cubic Cs<sub>2</sub>MgSiO<sub>4</sub> (No. 216)
functional: DFT (PBE)
net magnetic moment: 0.00 μB/formula unit

CsPt2GaSe6 (P2/m)
functional: r²SCAN+rVV10
net magnetic moment: 0.00 μB/formula unit

C2I5Cl9 (P1)
functional: r²SCAN+D4
net magnetic moment: 0.00 μB/formula unit

monoclinic V<sub>3</sub>CuP<sub>4</sub>O<sub>16</sub> (No. 6)
functional: r2SCAN meta-GGA
net magnetic moment: 6.0 μB/formula unit

monoclinic Cr<sub>4</sub>Sn<sub>3</sub>Ru(PO<sub>4</sub>)<sub>8</sub> (No. 8)
functional: r²SCAN+U
remark: the magnetic order is undecided
net magnetic moment: 14.00 μB/formula unit

hexagonal ZrCu<sub>2</sub>Be<sub>3</sub> (No. 191)
functional: r2SCAN meta-GGA
net magnetic moment: 0.00 μB/formula unit

hexagonal Au<sub>3</sub>Tl<sub>2</sub>Bi (No. 187)
functional: DFT (PBE)
net magnetic moment: 0.00 μB/formula unit

Li3AgMgBeAl4Se2S8 (P1)
functional: r²SCANh
net magnetic moment: 0.00 μB/formula unit

orthorhombic Si<sub>3</sub>PF (No. 36)
functional: r²SCAN+rVV10
net magnetic moment: 0.00 μB/formula unit

monoclinic CsGaTeSe (No. 12)
functional: r²SCAN+rVV10
net magnetic moment: 0.00 μB/formula unit

rhombohedral CoCu<sub>6</sub> (No. 166)
functional: r2SCAN meta-GGA
remark: another spin order may be lower
net magnetic moment: 1.78 μB/formula unit

trigonal Fe<sub>7</sub>Pd<sub>2</sub> (No. 164)
functional: PBEsol+SOC
remark: another spin order may be lower
net magnetic moment: 19.55 μB/formula unit

tetragonal BaCdZnAs<sub>2</sub> (No. 129)
functional: HSE06+D3
net magnetic moment: 0.00 μB/formula unit

orthorhombic CsEr<sub>2</sub>Ag<sub>3</sub>Te<sub>5</sub> (No. 63)
functional: r²SCAN+rVV10
remark: 4f moments left out
net magnetic moment: 0.00 μB/formula unit

AlS2 (R3m)
functional: rev-vdW-DF2
net magnetic moment: 0.00 μB/formula unit

monoclinic CrPaTe<sub>4</sub> (No. 12)
functional: r²SCAN+rVV10
net magnetic moment: 0.00 μB/formula unit

monoclinic MgNiO<sub>2</sub> (No. 12)
functional: r2SCAN meta-GGA
net magnetic moment: 1.2 μB/formula unit

tetragonal Sr<sub>2</sub>MnRuO<sub>6</sub> (No. 124)
functional: r²SCAN+U
net magnetic moment: 0.00 μB/formula unit

orthorhombic CrAlSe<sub>3</sub> (No. 36)
functional: vdW-DF-cx
net magnetic moment: 3.0 μB/formula unit

CoAgCu2 (Pmm2)
functional: r²SCAN+rVV10
remark: another spin order may be lower
net magnetic moment: 1.91 μB/formula unit

RbSeO2F (Pnma)
functional: r²SCAN+rVV10
net magnetic moment: 0.00 μB/formula unit

FeIr4ZnGa2 (P4/mmm)
functional: HSE06 hybrid DFT
net magnetic moment: 4.51 μB/formula unit

monoclinic PbSn<sub>2</sub>GeTe<sub>4</sub> (No. 8)
functional: r²SCAN+rVV10
net magnetic moment: 0.00 μB/formula unit

calcite-type MnCO3
functional: PBE0
remark: not the ground state
net magnetic moment: 5.0 μB/formula unit